First-principles data

cubic TiSb (titanium antimonide) (#198) / PET-OMat-S (machine-learned potential) / cell volume V: 158.8 Å³ / number of atoms in the cell: 8 / volume per atom: 19.85 Å³
monoclinic Na2CN2 (#12) / DFT (LDA) / cell volume V: 120.6 Å³ / number of formula units Z: 2 / volume per atom: 12.06 Å³
tetragonal ScB2AlN4 (#111) / DFT-PBEsol / cell volume V: 70.63 Å³ / number of formula units Z: 1
tetragonal TaVCo intermetallic (#125) / DFT-PBEsol / cell volume V (Z = 8): 329.4 Å³
α-KHF2 (I4/mcm) / B3LYP / cell volume V: 224.6 Å³ / number of atoms in the cell: 16 / volume per atom: 14.04 Å³
Mo2O3 (Pbcn) / r2SCAN+U / cell volume V (Z = 4): 232.4 Å³
hexagonal YZrB4 (yttrium zirconium boride) (#191) / DFT (r2SCAN) / cell volume V: 66.84 Å³ / number of atoms in the cell: 6 / volume per atom: 11.14 Å³
trigonal Fe2Co9Ru intermetallic (#164) / DFT (r2SCAN) / cell volume V (Z = 1): 136.3 Å³
triclinic Ba2CaRuSb3 (barium calcium ruthenium antimonide) (#1) / DFT (r2SCAN) / cell volume V: 1852 Å³ / number of atoms in the cell: 56
MnZn3 (Pm-3m) / BLYP (remark: not the ground state) / cell volume V (Z = 1): 56.38 Å³ / volume per atom: 14.09 Å³
CaYAgAu (F-43m) / DFT (r2SCAN) / cell volume V (16 atoms): 374.2 Å³
monoclinic AlHfTi2N4 (aluminum hafnium titanium nitride) (#10) / PET-OMat-S (machine-learned potential) / cell volume V (8 atoms): 79.93 Å³
trigonal Cr2HfSiC4 (#156) / r2SCAN+rVV10 / cell volume V (Z = 1): 91.53 Å³
Zn6S5Se (C2) / PET-OMat-S (machine-learned potential) / cell volume V (Z = 2): 497.7 Å³ / volume per atom: 20.74 Å³
hexagonal CaZnGe (calcium zinc germanide) (#194) / HISS / cell volume V (Z = 2): 131.5 Å³ / volume per atom: 21.91 Å³
tetragonal Hf2CTe2 (#139) / PBE+D3(BJ) / cell volume V (Z = 2): 245.9 Å³
cubic TiPbO3 / optB88-vdW / cell volume V (5 atoms): 61.56 Å³ / volume per atom: 12.31 Å³
rhombohedral BaHfN2 (barium hafnium nitride) (#160) / PW91 / cell volume V (hexagonal axes): 240.8 Å³ / number of formula units Z: 3
monoclinic Na3AgSn2O6 (sodium silver tin oxide) (#12) / hybrid DFT (HSE06) / cell volume V (24 atoms): 301.0 Å³ / volume per atom: 12.54 Å³
LaZn3P3 (P63/mmc) / DFT (r2SCAN) / cell volume V (14 atoms): 286.6 Å³
monoclinic AgRhSi2 (silver rhodium silicide) (#11) / hybrid DFT (HSE06) (remark: doubtful) / cell volume V: 124.3 Å³ / number of atoms in the cell: 8 / volume per atom: 15.54 Å³
alpha-PbF2 (Pnma) / SevenNet-l3i5 (machine-learned potential) / cell volume V (12 atoms): 202.3 Å³
SbF4 (P1) / PET-MAD-S 1.6+D3(BJ) (machine-learned potential) / cell volume V (10 atoms): 147.9 Å³
rhombohedral La6SCl8 (#148) / r2SCAN+rVV10 / cell volume V (hexagonal axes): 1237 Å³ / number of atoms in the cell: 45